First-principles data

amorphous In32.1Sn6.6O61.3 by r2SCAN with HSE06's shift (remark: a learned potential made the glass) -> refractive index (633 nm) 2.146
amorphous In33Zn8.8O58.2 by r2SCAN with HSE06's shift (remark: a learned potential made the glass) -> refractive index (633 nm) 2.167
amorphous Sn20.4Zn15.4Ge2.7O61.5 by r2SCAN with HSE06's shift (remark: a learned potential made the glass) -> refractive index (633 nm) 2.055
amorphous Si:H (76 at.% Si and 24 at.% H, 2.129 g/cc) by r2SCAN with HSE06's shift (remark: a learned potential made the glass; this method failed a lab check: refractive index) -> refractive index (633 nm) 3.730
amorphous Zn75In16Al9 oxide by r2SCAN with HSE06's shift (remark: a learned potential made the glass) -> refractive index (633 nm) 2.042
amorphous Zn25Sn16.7O58.3 by r2SCAN with HSE06's shift (remark: a learned potential made the glass) -> refractive index (633 nm) 2.099
amorphous Zn70Sn30 oxide by r2SCAN with HSE06's shift (remark: a learned potential made the glass) -> refractive index (633 nm) 2.084
amorphous SiN:H (71 at.% Si, 13 at.% N and 16 at.% H, 2.346 g/cc) by r2SCAN with HSE06's shift (remark: a learned potential made the glass; this method failed a lab check: refractive index) -> refractive index (633 nm) 3.747
amorphous B27.6Zn15.5O56.9 by r2SCAN with HSE06's shift (remark: a learned potential made the glass) -> refractive index (633 nm) 1.652
amorphous In23.6Ga9.6Al6.8O60 by r2SCAN with HSE06's shift (remark: a learned potential made the glass) -> refractive index (633 nm) 1.991
amorphous In32.6Si3.5Al3.1O60.7 by r2SCAN with HSE06's shift (remark: a learned potential made the glass) -> refractive index (633 nm) 2.041
amorphous Sn26.1Zn6Ge3.2O64.7 by r2SCAN with HSE06's shift (remark: a learned potential made the glass) -> refractive index (633 nm) 2.050
amorphous Sn15.7Ga9.8Si7Hf2.4O65 by r2SCAN with HSE06's shift (remark: a learned potential made the glass) -> refractive index (633 nm) 1.909
amorphous tin gallium aluminum oxide (Ga/(Sn+Ga+Al) = 0.4, Al/(Sn+Ga+Al) = 0.08) by r2SCAN with HSE06's shift (remark: a learned potential made the glass) -> refractive index (633 nm) 1.997
amorphous In72Zn17Al11 oxide by r2SCAN with HSE06's shift (remark: a learned potential made the glass) -> refractive index (633 nm) 2.081
amorphous In30.8Sn7.7O61.5 by r2SCAN with HSE06's shift (remark: a learned potential made the glass) -> refractive index (633 nm) 2.142